Crystal & Space group & Theory & Remark & Result \\
\hline
rocksalt scandium monoarsenide & - & HSE06 with spin–orbit coupling & - & carrier concentration n = p in the undoped material at room temperature 5.2e+20 cm^-3; carrier concentration n = p in the undoped material at 600 K 5.4e+20 cm^-3; carrier concentration n = p in the undoped material at 900 K 5.6e+20 cm^-3 \\
tetragonal platinous oxide & - & r²SCAN with spin–orbit coupling & The undoped crystal's own electrons and holes change the coefficient by 10 μV/K or more up to 10²⁰ per cm³ at 300 K, up to 10²¹ at 600 K and up to 10²¹ at 900 K, and the second set's often at heavier doping and lower temperature too. Those values hang on the overlap, and on giving electrons and holes the same relaxation time. r2SCAN can close a real gap & carrier concentration n = p in the undoped material at room temperature 1.2e+20 cm^-3; carrier concentration n = p in the undoped material at 600 K 2.6e+20 cm^-3; carrier concentration n = p in the undoped material at 900 K 4.6e+20 cm^-3 \\
HgGa4Sb4Te & R3m & r²SCAN with spin–orbit coupling & The undoped crystal's own electrons and holes change the coefficient by 10 μV/K or more up to 10¹⁸ per cm³ at 300 K, up to 10¹⁹ at 600 K and up to 10¹⁹ at 900 K, and the second set's often at heavier doping and lower temperature too. Those values, of which some even have their sign reversed, hang on the gap, and on giving electrons and holes the same relaxation time. r2SCAN can close a real gap. HSE06 gives these bands a gap of 0.34 eV & carrier concentration n = p in the undoped material at room temperature 1.9e+17 cm^-3; carrier concentration n = p in the undoped material at 600 K 1.3e+18 cm^-3; carrier concentration n = p in the undoped material at 900 K 5.5e+18 cm^-3 \\
Sc2Se2S & C2/m & HSE06 with spin–orbit coupling & - & carrier concentration n = p in the undoped material at 900 K 1.3e+16 cm^-3 \\
anti-Ruddlesden-Popper Sr4Sb2O & I4/mmm & HSE06 with spin–orbit coupling & - & carrier concentration n = p in the undoped material at 900 K 7.6e+15 cm^-3 \\
Sc2Te3 & Fddd & r²SCAN with spin–orbit coupling & The undoped crystal's own electrons and holes change the coefficient by 10 μV/K or more up to 10¹⁹ per cm³ at 300 K, up to 10²⁰ at 600 K and up to 10²⁰ at 900 K, and the second set's often at heavier doping and lower temperature too. Those values, of which some even have their sign reversed, hang on the overlap, and on giving electrons and holes the same relaxation time. r2SCAN can close a real gap. HSE06 gives these bands a gap of 0.26 eV & carrier concentration n = p in the undoped material at room temperature 1.4e+19 cm^-3; carrier concentration n = p in the undoped material at 600 K 3.6e+19 cm^-3; carrier concentration n = p in the undoped material at 900 K 6.6e+19 cm^-3 \\
tungsten digermanide & I4/mmm & r²SCAN with spin–orbit coupling & The undoped crystal's own electrons and holes change the coefficient by 10 μV/K or more up to 10²¹ per cm³ at 300 K, up to 10²¹ at 600 K and up to 10²¹ at 900 K, and the second set's often at heavier doping and lower temperature too. Those values, of which some even have their sign reversed, hang on the overlap, and on giving electrons and holes the same relaxation time. HSE06 gives these bands no gap & carrier concentration n = p in the undoped material at room temperature 1.1e+21 cm^-3; carrier concentration n = p in the undoped material at 600 K 1.2e+21 cm^-3; carrier concentration n = p in the undoped material at 900 K 1.4e+21 cm^-3 \\
ordered In0.75Al0.25Sb & I-42m & r²SCAN with spin–orbit coupling & The undoped crystal's own electrons and holes change the coefficient by 10 μV/K or more up to 10¹⁸ per cm³ at 600 K and up to 10¹⁹ at 900 K, and the second set's often at heavier doping and lower temperature too. Those values, of which some even have their sign reversed, hang on the gap, and on giving electrons and holes the same relaxation time. r2SCAN usually makes a gap too narrow. HSE06 gives these bands a gap of 0.64 eV & carrier concentration n = p in the undoped material at room temperature 6e+14 cm^-3; carrier concentration n = p in the undoped material at 600 K 9.1e+16 cm^-3; carrier concentration n = p in the undoped material at 900 K 8.2e+17 cm^-3 \\
NiSiTe & Pca2_1 & HSE06 with spin–orbit coupling & - & carrier concentration n = p in the undoped material at room temperature 2.5e+20 cm^-3; carrier concentration n = p in the undoped material at 600 K 2.9e+20 cm^-3; carrier concentration n = p in the undoped material at 900 K 3.6e+20 cm^-3 \\
Ag2CdSiTe3S & Cm & r²SCAN with spin–orbit coupling & The undoped crystal's own electrons and holes change the coefficient by 10 μV/K or more up to 10¹⁹ per cm³ at 900 K, and the second set's often at heavier doping and lower temperature too. Those values hang on the gap, and on giving electrons and holes the same relaxation time. r2SCAN usually makes a gap too narrow. HSE06 gives these bands a gap of 1.13 eV & carrier concentration n = p in the undoped material at 600 K 2.1e+16 cm^-3; carrier concentration n = p in the undoped material at 900 K 4.7e+17 cm^-3 \\
Cu3AsO4 & P-43m & r²SCAN with spin–orbit coupling & The undoped crystal's own electrons and holes change the coefficient by 10 μV/K or more up to 10²¹ per cm³ at 300 K, up to 10²¹ at 600 K and up to 10²¹ at 900 K, and the second set's often at heavier doping and lower temperature too. Those values, of which some even have their sign reversed, hang on the overlap, and on giving electrons and holes the same relaxation time. r2SCAN can close a real gap. HSE06 gives these bands a gap of 0.36 eV & carrier concentration n = p in the undoped material at room temperature 1e+21 cm^-3; carrier concentration n = p in the undoped material at 600 K 1.2e+21 cm^-3; carrier concentration n = p in the undoped material at 900 K 1.3e+21 cm^-3 \\
ordered MoSe1.5S0.5 & P3m1 & r²SCAN with spin–orbit coupling & The undoped crystal's own electrons and holes change the coefficient by 10 μV/K or more up to 10¹⁹ per cm³ at 900 K, and the second set's often at heavier doping and lower temperature too. Those values hang on the gap, and on giving electrons and holes the same relaxation time. r2SCAN usually makes a gap too narrow. HSE06 gives these bands a gap of 1.19 eV & carrier concentration n = p in the undoped material at 600 K 3.4e+16 cm^-3; carrier concentration n = p in the undoped material at 900 K 1e+18 cm^-3 \\
anti-Ruddlesden–Popper Ba4As2O & - & HSE06 with spin–orbit coupling & - & carrier concentration n = p in the undoped material at 600 K 3.7e+14 cm^-3; carrier concentration n = p in the undoped material at 900 K 3.6e+16 cm^-3 \\
Sc2GeTe4 & C2/m & r²SCAN with spin–orbit coupling & The undoped crystal's own electrons and holes change the coefficient by 10 μV/K or more up to 10¹⁹ per cm³ at 600 K and up to 10²⁰ at 900 K, and the second set's often at heavier doping and lower temperature too. Those values, of which some even have their sign reversed, hang on the gap, and on giving electrons and holes the same relaxation time. r2SCAN usually makes a gap too narrow. HSE06 gives these bands a gap of 0.66 eV & carrier concentration n = p in the undoped material at room temperature 1.9e+16 cm^-3; carrier concentration n = p in the undoped material at 600 K 2.2e+18 cm^-3; carrier concentration n = p in the undoped material at 900 K 1.5e+19 cm^-3 \\
Ag2SnTeS2 & Imm2 & r²SCAN with spin–orbit coupling & The undoped crystal's own electrons and holes change the coefficient by 10 μV/K or more up to 10¹⁹ per cm³ at 600 K and up to 10¹⁹ at 900 K, and the second set's often at heavier doping and lower temperature too. Those values, of which some even have their sign reversed, hang on the gap, and on giving electrons and holes the same relaxation time. r2SCAN usually makes a gap too narrow. HSE06 gives these bands a gap of 0.94 eV & carrier concentration n = p in the undoped material at room temperature 3.9e+15 cm^-3; carrier concentration n = p in the undoped material at 600 K 4.7e+17 cm^-3; carrier concentration n = p in the undoped material at 900 K 3.3e+18 cm^-3 \\
Hg4BeSe5 & I-4 & HSE06 with spin–orbit coupling & - & carrier concentration n = p in the undoped material at room temperature 1.3e+14 cm^-3; carrier concentration n = p in the undoped material at 600 K 6.2e+16 cm^-3; carrier concentration n = p in the undoped material at 900 K 6.6e+17 cm^-3 \\
As2SeS2 & R-3m & HSE06 with spin–orbit coupling & - & carrier concentration n = p in the undoped material at 600 K 1.6e+15 cm^-3; carrier concentration n = p in the undoped material at 900 K 1.5e+17 cm^-3 \\
NdZnSbO & P4/nmm & HSE & - & carrier concentration n = p in the undoped material at 600 K 1.9e+16 cm^-3; carrier concentration n = p in the undoped material at 900 K 5.6e+17 cm^-3 \\
LiLa4CuO8 & Cmmm & r²SCAN with spin–orbit coupling & The undoped crystal's own electrons and holes change the coefficient by 10 μV/K or more up to 10¹⁹ per cm³ at 900 K, and the second set's often at heavier doping and lower temperature too. Those values hang on the gap, and on giving electrons and holes the same relaxation time. r2SCAN usually makes a gap too narrow. HSE06 gives these bands a gap of 2.64 eV & carrier concentration n = p in the undoped material at 600 K 1.2e+16 cm^-3; carrier concentration n = p in the undoped material at 900 K 7.8e+17 cm^-3 \\
YZnSn & P6_3/mmc & HSE06 with spin–orbit coupling & - & carrier concentration n = p in the undoped material at room temperature 7.4e+20 cm^-3; carrier concentration n = p in the undoped material at 600 K 7.7e+20 cm^-3; carrier concentration n = p in the undoped material at 900 K 8e+20 cm^-3 \\
Hg3Se2S & Cc & r²SCAN with spin–orbit coupling & The undoped crystal's own electrons and holes change the coefficient by 10 μV/K or more up to 10¹⁹ per cm³ at 300 K, up to 10²⁰ at 600 K and up to 10²⁰ at 900 K, and the second set's often at heavier doping and lower temperature too. Those values, of which some even have their sign reversed, hang on the gap, and on giving electrons and holes the same relaxation time. r2SCAN can close a real gap. HSE06 gives these bands no gap & carrier concentration n = p in the undoped material at room temperature 3e+18 cm^-3; carrier concentration n = p in the undoped material at 600 K 9.5e+18 cm^-3; carrier concentration n = p in the undoped material at 900 K 2e+19 cm^-3 \\
SrIn2 & P6_3/mmc & r²SCAN with spin–orbit coupling & The undoped crystal's own electrons and holes change the coefficient by 10 μV/K or more up to 10²⁰ per cm³ at 300 K, up to 10²⁰ at 600 K and up to 10²⁰ at 900 K, and the second set's often at heavier doping and lower temperature too. Those values, of which some even have their sign reversed, hang on the overlap, and on giving electrons and holes the same relaxation time. r2SCAN can close a real gap. HSE06 gives these bands no gap & carrier concentration n = p in the undoped material at room temperature 1.8e+20 cm^-3; carrier concentration n = p in the undoped material at 600 K 2.2e+20 cm^-3; carrier concentration n = p in the undoped material at 900 K 2.7e+20 cm^-3 \\
La2HfN2S2 & I4/mmm & r²SCAN with spin–orbit coupling & The undoped crystal's own electrons and holes change the coefficient by 10 μV/K or more up to 10¹⁸ per cm³ at 900 K, and the second set's often at heavier doping and lower temperature too. Those values hang on the gap, and on giving electrons and holes the same relaxation time. r2SCAN usually makes a gap too narrow. HSE06 gives these bands a gap of 1.62 eV & carrier concentration n = p in the undoped material at 600 K 2.2e+15 cm^-3; carrier concentration n = p in the undoped material at 900 K 1.3e+17 cm^-3 \\
HgCdSe2 & Pmn21 & r²SCAN with spin–orbit coupling & The undoped crystal's own electrons and holes change the coefficient by 10 μV/K or more up to 10¹⁸ per cm³ at 300 K, up to 10¹⁹ at 600 K and up to 10²⁰ at 900 K, and the second set's often at heavier doping and lower temperature too. Those values, of which some even have their sign reversed, hang on the gap, and on giving electrons and holes the same relaxation time. r2SCAN usually makes a gap too narrow. HSE06 gives these bands a gap of 0.56 eV & carrier concentration n = p in the undoped material at room temperature 1.3e+17 cm^-3; carrier concentration n = p in the undoped material at 600 K 1.4e+18 cm^-3; carrier concentration n = p in the undoped material at 900 K 4.5e+18 cm^-3 \\